Within PET-OMat-S (machine-learned potential), MnCo2B4 (space group #71) is found to have a conventional cell volume of 106.7 Å³ and a number of atoms in the cell of 14. Ca2ScUS6 (space group #14) was studied in r2SCAN, where its volume of the unit cell (20 atoms) equals 461.4 Å³. Within HSE06, Mg2Mn2SiGe (space group #74) (remark: not the ground state) is found to have a cell volume V of 440.9 Å³ and a number of atoms in the cell of 24. Cd2GeSiN4 (space group I-4) was studied in r2SCAN, where its volume of the conventional unit cell equals 199.2 Å³ and its number of formula units Z equals 2. GaCrF6 (space group #148) was studied in r2SCAN+U, where its volume of the conventional unit cell (hexagonal axes) equals 278.6 Å³ and its number of formula units Z equals 3. Within r2SCAN, AgAuAl (space group #38) is found to have a unit-cell volume (Z = 8) of 392.3 Å³. WCoB (space group #62) was studied in r2SCAN, where its conventional cell volume (Z = 4) equals 120.8 Å³ and its volume per atom equals 10.07 Å³. Within SevenNet-0 (machine-learned potential), SnGeSi10 (space group #8) is found to have a cell volume of 516.7 Å³ and a number of atoms in the cell of 24. CaIrPtGe2 (space group #129) was studied in HSE06, where its volume of the conventional unit cell (10 atoms) equals 182.4 Å³ and its volume per atom equals 18.24 Å³. Co5Al3 (space group #156) was studied in PBEsol, where its volume of the unit cell (Z = 1) equals 94.23 Å³ and its volume per atom equals 11.78 Å³. PbGe3 (space group #160) was studied in PBEsol, where its unit-cell volume (hexagonal axes, Z = 3) equals 324.9 Å³. Within r2SCAN+D3(BJ), Ba2Al2Se5 (space group #164) is found to have a volume of the conventional unit cell of 271.7 Å³ and a number of formula units Z of 1. Cd4PbS3Se2 (space group Imm2) was studied in r2SCAN, where its cell volume equals 572.3 Å³, its number of atoms in the cell equals 20 and its volume per atom equals 28.62 Å³. Within r2SCAN, MgP2O6 (space group #12) is found to have a cell volume (Z = 2) of 204.1 Å³. Mg3Cd5Si4 (space group #215) was studied in SCAN, where its conventional cell volume equals 254.0 Å³ and its number of atoms in the cell equals 12. Within PET-OMat-S (machine-learned potential), Au3Cu7 (space group #12) is found to have a volume of the conventional unit cell of 274.3 Å³, a number of atoms in the cell of 20 and a volume per atom of 13.72 Å³. Within r2SCAN, CoPt2Ni2Si4 (space group #156) is found to have a unit cell volume (9 atoms) of 124.0 Å³ and a volume per atom of 13.77 Å³. Within PBEsol, CrN (space group #194) is found to have a volume of the conventional unit cell (Z = 2) of 31.37 Å³ and a volume per atom of 7.842 Å³. Zr6CO2 (space group #162) was studied in r2SCAN, where its conventional cell volume (9 atoms) equals 146.2 Å³ and its volume per atom equals 16.25 Å³. Within PBEsol, Pb2Mg3S4Se (space group #160) is found to have a unit cell volume (hexagonal axes) of 817.2 Å³ and a number of formula units Z of 3. Within PBEsol, zinc blende AlP (space group #216) is found to have a unit cell volume of 164.3 Å³ and a number of formula units Z of 4. Within r2SCAN, RbAu4Tl6 (space group #187) is found to have a conventional cell volume (11 atoms) of 293.6 Å³. Cu2TiAs2 (space group #164) was studied in MACE-MPA-0 (machine-learned potential), where its volume of the unit cell equals 81.44 Å³ and its number of formula units Z equals 1. Within r2SCAN, Cu2O (space group #227) is found to have a unit-cell volume of 587.3 Å³, a number of formula units Z of 8 and a volume per atom of 24.47 Å³.